Simulation summary

When GaAl2BAs4 in R3m is calculated with LDA, the cell volume V (hexagonal axes, Z = 3) is 480.7 Å³.

When HgBiP in R3m is calculated with SevenNet-0 (machine-learned potential) (remark: doubtful: it relaxed to a cell whose proportions differ from the given one's by over 8%), the cell volume V (hexagonal axes) is 264.6 Å³ and the number of atoms in the cell is 9.

When Sc4Ti3O12 in R-3 is calculated with SevenNet-l3i5 (machine-learned potential), the cell volume V (hexagonal axes) is 624.2 Å³ and the number of atoms in the cell is 57.

When Na2TlNbO4 in I-42m is calculated with PBEsol, the cell volume V (Z = 2) is 260.4 Å³ and the volume per atom is 16.28 Å³.

When Ta2FeNiGe2 in I-42d is calculated with r2SCAN, the cell volume V is 367.7 Å³ and the number of formula units Z is 4.

We ran EAM (force field) on PtAu in R-3m and found that its cell volume V (hexagonal axes) is 102.6 Å³ and its number of formula units Z is 3.

When ScZr3N5 in P-1 is calculated with r2SCAN+rVV10, the cell volume V is 234.7 Å³ and the number of formula units Z is 2.

When Rh2Ga2Sn in P-3m1 is calculated with vdW-DF, the cell volume V is 94.49 Å³ and the number of formula units Z is 1.

We ran r2SCAN on Ti2ZrMoC4 in P2/m and found that its cell volume V is 86.97 Å³ and its number of formula units Z is 1.

When Mg4CdHgAs4 in Pm is calculated with vdW-DF-cx, the cell volume V (10 atoms) is 219.8 Å³.

When Zn3Hg2S4Se in I-4m2 is calculated with LDA, the cell volume V is 423.0 Å³ and the number of formula units Z is 2.

We ran MACE-MPA-0 (machine-learned potential) on Cd3SbClI2 in Pm and found that its cell volume V (Z = 1) is 283.8 Å³ and its volume per atom is 40.54 Å³.

We ran r2SCAN on RbAg2RhF6 in R-3 and found that its cell volume V (hexagonal axes, 30 atoms) is 495.1 Å³.

When Ta3W2V in P4/mmm is calculated with HSE06, the cell volume V is 98.83 Å³ and the number of formula units Z is 1.

When InAs in P-6m2 is calculated with PBEsol, the cell volume V (Z = 1) is 43.61 Å³.

We ran r2SCAN on IrNiCuAl3 in Cmcm and found that its cell volume V is 313.8 Å³ and its number of formula units Z is 4.

When In4AlGa3N7P in Pm is calculated with PBE, the cell volume V (16 atoms) is 234.2 Å³.

We ran r2SCAN on BaCu2O2 in Cmcm and found that its cell volume V (40 atoms) is 666.4 Å³.

We ran vdW-DF2 on zincochromite (ZnCr2O4) and found that its cell volume V (56 atoms) is 622.2 Å³.

When Mn3PdSi in P212121 is calculated with r2SCAN, the cell volume V (20 atoms) is 285.0 Å³.

When KFeO2 in Pbca is calculated with LAK, the cell volume V is 1005 Å³ and the number of formula units Z is 16.

When cubic LaAlO3 in Pm-3m is calculated with PBE, the cell volume V (Z = 1) is 55.34 Å³.

We ran vdW-DF3-opt1 on Li7O2Cl3 in I4/mmm and found that its cell volume V (Z = 2) is 295.7 Å³.

When NiPt3 in R-3m is calculated with r2SCAN, the cell volume V (hexagonal axes) is 173.0 Å³ and the number of atoms in the cell is 12.